Simulation summary

At the GW (G₀W₀@r2SCAN) level, rock salt magnesia (start: r²SCAN) shows a theoretical electronic band gap of 8.27 eV. Experimentally, it has a band gap of 7.7 eV (direct, optical). At the r2SCAN level, Hf3Au4Sn4 (I-42m, tetragonal) shows a magnetic moment per atom of 0.00 μB per atom. At the r2SCAN+rVV10 level, a film of orthorhombic V2B3 (010) on cubic TbHg (110) shows an interfacial work of separation of 3.16 J/m2, a minimum atom–atom distance between film and substrate of 2.73 angstrom and a work function difference (V2B3 minus TbHg) of 0.53 eV. According to r2SCAN with HSE06 band edges, the Mg(Cu) defect in tetragonal cuprous sulfide has a (+/0) charge transition level above the VBM of 1.72 eV and a donor ionization energy (+/0) of 0.02 eV. According to TASK, InAl2Sb3 (I-4m2) has a theoretical electronic band gap of 1.80 eV. According to r2SCAN, Ca2Ni3As4 (P4mm, tetragonal) has a formation enthalpy of -0.74 eV per atom. According to HSE06, L10 NiFe (P4/mmm, tetragonal) (under +1.2% shear between [001] and [100]) (remark: doubtful: it relaxed to a cell whose proportions differ from the given one's by over 8%) has a lowest zone-center optical phonon frequency (negative if imaginary) of 218.5 cm^-1. At the r2SCAN level, CsYMo2O8 (P2/c, monoclinic) shows an average QTAIM atomic volume of Cs of 36.7 Å^3, an average QTAIM atomic volume of Y of 12.0 Å^3, an average QTAIM atomic volume of Mo of 10.0 Å^3 and an average QTAIM atomic volume of O of 15.7 Å^3.